formula  symmetry  system  theory  plasma frequency ωp of the free electrons [eV]
PtRa2  R-3m, rhombohedral  wavelength: 633, thickness: 10  r2SCAN, from the optical spectrum  2.66
As2KPt2  C2/m, monoclinic  -  r2SCAN+rVV10, from the optical spectrum  3.88
I3NaY  P-6c2, hexagonal  -  r2SCAN+rVV10, from the optical spectrum  2.19
AgSb3SnTe3  R3m, rhombohedral  -  r2SCAN+rVV10, from the optical spectrum  1.64
AgCaMg  P-62m, hexagonal  -  r2SCAN, from the optical spectrum  4.77
InPbPd  F-43m, cubic  -  r2SCAN, from the optical spectrum  7.15
Hf4NiP2Te2  P-3m1, trigonal  -  r2SCAN+rVV10, from the optical spectrum  2.72
BiHgLi6  P-6m2, hexagonal  -  r2SCAN+rVV10, from the optical spectrum  3.51
AgBr4  R-3m, rhombohedral  -  r2SCAN, from the optical spectrum  2.49
Cu8KSe8  Cmmm, orthorhombic  wavelength: 633, thickness: 10  r2SCAN, from the optical spectrum  3.31
In3SbTe2  P-3m1  -  r2SCAN+rVV10, from the optical spectrum  5.72
InMg2Y2  I4/mmm, tetragonal  -  r2SCAN, from the optical spectrum  3.37